Computed values

Compound & Space group & Case & observed & Method & Remark & Result \\
\hline
V2Ir9Pt & P4/mmm & - & - & r2SCAN & - & spectral reflectance R(λ) at 450 nm 72 %; spectral reflectance R(λ) at 550 nm 70 %; spectral reflectance R(λ) at 633 nm 71 %; spectral reflectance R(λ) at 650 nm 72 % \\
Ba2AlNbO6 & Fm-3m & on the lattice of Ba2AlBiO6 & - & r2SCAN & without LO-TO splitting & highest-frequency Γ mode without LO–TO splitting 703 cm^-1 \\
diamond cubic Si & Fd-3m & P-S pair (P_{Si}–S_{Si}) & - & HSE06 & shallow levels aren't counted & highest thermodynamically stable charge state 1 e; most negative thermodynamically stable charge state 0 e \\
Ba3AsN & Pnma & - & - & HSE06 & - & calculated minimum direct band gap 1.07 eV; calculated band gap with SOC 1.03 eV \\
ZnNi2O4 & I41/a & temperature: 600 K & - & r2SCAN+U & - & phonon frequency below which 50% of the heat is carried for a grain size of 100 nm 96 cm^-1; phonon frequency below which 90% of the heat is carried for a grain size of 100 nm 267 cm^-1 \\
Ag3TaSe4 & P-43m & - & - & r2SCAN+rVV10 and r2SCAN & - & highest longitudinal piezoelectric constant e 0.07 C m⁻²; maximum longitudinal piezoelectric strain constant 6.0 pC/N; maximum shear piezoelectric charge constant 10.5 pC/N; abs(d_h) 0.0 pC/N; largest longitudinal piezoelectric voltage constant 122 mV m/N; maximum thickness-mode electromechanical coupling coefficient k_t² 0.3 % \\
CaGe & Cmcm & - & - & PBEsol & - & modulus of rigidity (G) 36 GPa; Young's modulus 88 GPa \\
CuS2 & R-3m & - & - & r2SCAN & - & partial DOS of Cu 3d states at E_F per eV and Cu atom 0.34; partial DOS of S 3p states at E_F per eV and S atom 0.43 \\
HfAl & - & (110) slab, thickness ≈ 12 Å, Ta substituted for the outermost Hf & - & PBEsol & - & workfunction 3.9 eV \\
Sr2Ca5Sn3N2 & Cmmm & - & - & r2SCAN & - & elastic stiffness constant C44 32.3 GPa; elastic stiffness constant C55 48.2 GPa; elastic stiffness constant C66 38.4 GPa \\
SnSiP3 & Pnma & - & - & r2SCAN with spin–orbit coupling & The undoped crystal's own electrons and holes change the coefficient by 10 μV/K or more up to 10²¹ per cm³ at 300 K, up to 10²¹ at 600 K and up to 10²¹ at 900 K, and the second set's often at heavier doping and lower temperature too. Those values, of which some even have their sign reversed, hang on the overlap, and on giving electrons and holes the same relaxation time. r2SCAN can close a real gap. HSE06 gives these bands no gap & S (undoped, τ ∝ 1/DOS, 300 K) -15 μV K⁻¹; S (undoped, τ ∝ 1/DOS, 600 K) -14 μV K⁻¹; S (undoped, τ ∝ 1/DOS, 900 K) -14 μV K⁻¹ \\
wurtzite BeO & P63mc & vacancy-vacancy pair (V_{Be}–V_{Be}) & - & PBE0 & v_Be–v_Be can rearrange into a lower defect & charge-state transition level (-/0) referenced to the VBM 2.21 eV; charge-state transition level (2-/-) referenced to the VBM 2.80 eV \\
Ag2Pd(NO2)4 & P21/c & - & - & r2SCAN & - & modulus of rigidity (G) 6.7 GPa; Young's modulus 18.4 GPa; Poisson's ratio 0.37; mass per unit volume 4.24 g/cm3; bulk modulus of elasticity 18.9 GPa; universal anisotropy index A^U 5.8 \\
Al2AuZn3 & R-3m & - & - & r2SCAN-L & doubtful: it includes the strain energy of another functional's geometry & ΔE_f 0.1 eV atom⁻¹ \\
SnHfSSe3 & Pm & - & - & rev-vdW-DF2 & - & atomic volume 26 Å³ per atom \\
Pb2WO5 & C2/m & positive charge carriers (holes) & - & HSE06 with spin–orbit coupling & - & Seebeck coefficient S at T = 600 K and doping concentration 1e+18 cm⁻³ 689 μV K⁻¹; Seebeck coefficient S at T = 600 K and doping concentration 1e+19 cm⁻³ 490 μV K⁻¹; Seebeck coefficient S at T = 600 K and doping concentration 1e+20 cm⁻³ 292 μV K⁻¹; Seebeck coefficient S at T = 600 K and doping concentration 1e+21 cm⁻³ 95 μV K⁻¹ \\
AgPbAsS3 & P21/c & self-trapped hole & - & r2SCAN & no self-trapped carrier was found & trapping energy 0.00 eV \\
V2GaC(0001) (P63/mmc) on Ba2ZrO4(001) (I4/mmm) & - & - & - & r2SCAN+rVV10 & this method failed a lab check: work of separation & ideal work of separation 1.04 J m⁻² \\
(110) tetragonal BaTiO3 surface & P4mm & terminated by half a plane of O over BaTiO, from the bulk band edges & BaTiO3 (P4mm): surface electron affinity = 3.82 eV & r2SCAN & - & surface EA 3.8 eV \\
Ca2YAu & P4mm & - & - & r2SCAN & - & total spin mag. moment incl. SO coupling 0.42 μB per formula unit \\
(010) Li2Nd2Si3 surface & Cmcm & terminated by Nd over 2 Si & - & r2SCAN & - & workfunction 2.3 eV \\
Cu2InO4 & I41/a & - & - & r2SCAN+U+rVV10 & - & bulk modulus K 183 GPa \\
Ca2PuO4 & Pbam & - & - & r2SCAN+U & - & nearest-neighbour bond length d(Pu–O) 2.19 Å; nearest-neighbour bond length d(Ca–O) 2.31 Å \\
TaNb2W & P2/m & - & - & r2SCAN & - & bulk modulus K 213 GPa \\